When Ca₂Al₂O₅ (No. 46) is calculated with SevenNet-0 (machine-learned potential), the unit cell volume is 418.9 Å³ and the number of atoms in the cell is 36.